Simulation summary

| compound | symmetry | functional | remark | result | experimental value |
|---|---|---|---|---|---|
| antimony arsenide | P2₁3 | r2SCAN+rVV10 | - | energy above hull 50 meV/atom; cohesive energy 2.89 eV/atom; density 5.80 g/cm³; formation energy with spin-orbit coupling 0.043 eV/atom | SbAs (allemontite, R-3m): density 6 g/cm³ |
| LiAgHgI₄ | I-4 | r2SCAN+rVV10 | - | energy above hull 9 meV/atom; cohesive energy 2.22 eV/atom; density 5.44 g/cm³; formation energy with spin-orbit coupling -0.591 eV/atom | - |
| Al5P3Se3 | Pmm2 | DFT (r2SCAN) | - | energy above hull 5 meV/atom; cohesive energy 4.10 eV/atom; density 3.11 g/cm³ | - |
| Ra₂NiN₂ | I4/mmm | DFT (r2SCAN) | - | energy above hull 0.0 meV/atom; cohesive energy 3.90 eV/atom; density 7.70 g/cm³; formation energy with spin-orbit coupling -0.469 eV/atom | - |
| YMnInS₃ | Pnma | r2SCAN+rVV10 | - | energy above hull 96 meV/atom; cohesive energy 4.68 eV/atom; density 3.99 g/cm³ | - |
| chalcopyrite GaAlAs₂ | - | DFT (r2SCAN) | - | energy above hull 4 meV/atom; cohesive energy 3.58 eV/atom; density 4.48 g/cm³ | - |
| K3NpO4 | P2/c | DFT (r2SCAN) | - | energy above hull 0.0 meV/atom; cohesive energy 4.75 eV/atom; density 4.87 g/cm³; formation energy with spin-orbit coupling -2.489 eV/atom | - |
| Tl₃YU₂Te₆ | C2/m | r2SCAN+rVV10 | - | energy above hull 3 meV/atom; cohesive energy 4.17 eV/atom; density 7.63 g/cm³; formation energy with spin-orbit coupling -0.915 eV/atom | - |
| Ba₅BiSbO₂ | P4/mmm | r2SCAN+rVV10 | - | energy above hull 54 meV/atom; cohesive energy 4.42 eV/atom; density 5.77 g/cm³; formation energy with spin-orbit coupling -1.952 eV/atom | - |
| Sr₂BiScO₆ | Fm-3m | DFT (r2SCAN) | - | energy above hull 47 meV/atom; cohesive energy 5.32 eV/atom; density 6.23 g/cm³; formation energy with spin-orbit coupling -2.583 eV/atom | - |
| K₄RhIr₃Se₈ | R-3m | DFT (r2SCAN) | - | energy above hull 4 meV/atom; cohesive energy 3.95 eV/atom; density 6.66 g/cm³; formation energy with spin-orbit coupling -0.791 eV/atom | - |
| TlAgTcBr₆ | P312 | r2SCAN+rVV10 | - | energy above hull 64 meV/atom; cohesive energy 2.94 eV/atom; density 5.15 g/cm³; formation energy with spin-orbit coupling -0.582 eV/atom | - |
| TlSmGeS₄ | P2₁/m | r2SCAN+rVV10 | 4f levels left out | energy above hull 0.0 meV/atom; density 5.28 g/cm³; formation energy with spin-orbit coupling -1.166 eV/atom | - |
| NaSr₂NpO₆ | P2₁/c | DFT (r2SCAN) | - | energy above hull 0.0 meV/atom; cohesive energy 5.52 eV/atom; density 5.93 g/cm³; formation energy with spin-orbit coupling -2.956 eV/atom | - |
| C₁₅H₁₀Br₂O | P-1 | r2SCAN+rVV10 | - | energy above hull 289 meV/atom; cohesive energy 5.12 eV/atom; density 1.90 g/cm³ | - |
| Rb2Sr2US6 | C2/m | r2SCAN+rVV10 | - | energy above hull 51 meV/atom; cohesive energy 4.56 eV/atom; density 3.73 g/cm³; formation energy with spin-orbit coupling -1.845 eV/atom | - |
| Li₉V₅Si₂O₁₆ | P-1 | r2SCAN+U | - | energy above hull 46 meV/atom; density 3.84 g/cm³ | - |
| CaV₂O₄ | P1 | r2SCAN+U | - | energy above hull 107 meV/atom; density 4.04 g/cm³ | - |
| NaTlNpF₆ | P-31c | r2SCAN+U | - | energy above hull 66 meV/atom; density 5.32 g/cm³ | - |
| Ca₆ThTe₈ | Fm-3m | r2SCAN+rVV10 | - | energy above hull 21 meV/atom; cohesive energy 4.45 eV/atom; density 4.86 g/cm³; formation energy with spin-orbit coupling -1.799 eV/atom | - |
| CrPaZrO₆ | P-31c | r2SCAN+U | - | energy above hull 299 meV/atom; density 6.98 g/cm³; formation energy with spin-orbit coupling -3.196 eV/atom | - |
| Na₂BiPuSe₄ | P2/m | r2SCAN+rVV10 | - | energy above hull 0.0 meV/atom; cohesive energy 3.73 eV/atom; density 6.40 g/cm³; formation energy with spin-orbit coupling -1.261 eV/atom | - |
| Li₄Cr₃Ti₂V₃O₁₆ | P1 | r2SCAN+U | - | energy above hull 20 meV/atom; density 4.15 g/cm³ | - |
| Nd₃CoGaSe₇ | P6₃ | DFT (r2SCAN) | 4f levels left out | energy above hull 12 meV/atom; density 6.19 g/cm³; net moment without 4f moments 0.00 μB per formula unit | - |
| Cs2MnBr5 | P4/mmm | r2SCAN+U+rVV10 | - | energy above hull 36 meV/atom; density 4.03 g/cm³ | - |
| K₂Tm(CO₃)(PO₄) | P2₁/m | DFT (r2SCAN) | 4f levels left out | energy above hull 46 meV/atom; density 3.39 g/cm³ | - |
| Pr2MgPdO6 | P21/c | DFT (r2SCAN) | 4f levels left out | energy above hull 0.0 meV/atom; density 6.92 g/cm³ | - |
| benitoite-type TlGe₃TaO₉ | - | DFT (r2SCAN) | - | energy above hull 15 meV/atom; cohesive energy 5.42 eV/atom; density 5.66 g/cm³; formation energy with spin-orbit coupling -2.032 eV/atom | - |
| CuMgP₂O₇ | P-1 | r2SCAN+U | - | energy above hull 0.0 meV/atom; density 3.69 g/cm³ | - |
| Sc₂Ti₂O₅S₂ | I4/mmm | DFT (r2SCAN) | - | energy above hull 64 meV/atom; cohesive energy 6.43 eV/atom; density 3.64 g/cm³ | - |
| K₆MnTe₄ | P6₃mc | r2SCAN+rVV10 | - | energy above hull 0.0 meV/atom; cohesive energy 2.89 eV/atom; density 3.11 g/cm³; formation energy with spin-orbit coupling -1.153 eV/atom | - |
| KHgBr2Cl | P21/m | r2SCAN+rVV10 | - | energy above hull 17 meV/atom; cohesive energy 2.41 eV/atom; density 4.59 g/cm³; formation energy with spin-orbit coupling -1.223 eV/atom | - |